Computed values

cubic Al7 Cu16 Er6 (space group No. 225) by r2SCAN meta-GGA -> density 8.15 g/cm³, decomposition energy (negative if stable) -11 meV per atom, electronic density of states at the Fermi level N(E_F) 0.45 per eV per atom
cubic As7 Bi1 In8 (space group No. 216) by Boltzmann equation in r2SCAN (remark: without scattering by electrons; metallic, and in good metals electrons carry most of the heat; the lattice part leaves out scattering by electrons, so may be too high) -> highest-to-lowest directional ratio of lattice thermal conductivity κ_l at 300 K obtained by solving the BTE with r2SCAN force constants 1.00, worst-direction phonon thermal conductivity k_ph at 300 K (Boltzmann transport, r2SCAN) 8.74 W/(m·K), average lattice thermal conductivity at 300 K from the Boltzmann transport equation with r2SCAN 8.74 W/(m·K)
monoclinic Cl5 Fe1 K1 Li1 (space group No. 15) by r2SCAN+U+rVV10 -> magnetic moment per atom 0.00 μB per atom
trigonal B4 Cd1 Nb1 Ti2 (space group No. 156) by r2SCAN meta-GGA -> density 6.27 g/cm³, decomposition energy (negative if stable) 92 meV per atom, cohesive energy per atom 5.95 eV per atom, electronic density of states at the Fermi level N(E_F) 0.54 per eV per atom
orthorhombic K1 Se6 U2 (space group No. 71) by r2SCAN+rVV10 -> magnitude of the U spin magnetic moment with spin-orbit coupling 1.90 Bohr magnetons, spin contribution to the total magnetic moment with SOC 4.08 μB per formula unit
monoclinic Ir3 P2 Sr1 (space group No. 12) by r2SCAN meta-GGA -> N(E_F) 0.35 per eV per atom
tetragonal Ag6 Al1 (space group No. 139) by r2SCAN meta-GGA -> closest Ag–Al contact distance 2.76 angstrom, smallest silver–silver separation d_min 2.89 angstrom
SrAsH (space group P21/m) by PBEsol+SOC -> lowest zone-center optical phonon frequency (negative if imaginary) 60.35 cm⁻¹